Simulation summary

According to r²SCAN+rVV10, P21 HfZrO4(001) on Im-3m W(100) (remark: this method missed its lab check) has a zero-frequency relative permittivity of the film's bulk crystal in the out-of-plane direction of 19.9 and a bulk-crystal electronic permittivity of the film material in the film's out-of-plane direction of 4.82.